Computed values

Cu3Sn with Zn on 6 of 30 Cu sites by r2SCAN (remark: it fails the test of stability) → volume change on formation from the elements -7.95 %, ΔfH 0.0189 eV/atom, ΔE vs. competing phases 0.077 eV/atom
CuW3 (No. 71), in the unit cell of TiW3 by PBEsol+DMFT → Sommerfeld constant 6.860 mJ/(mol K²)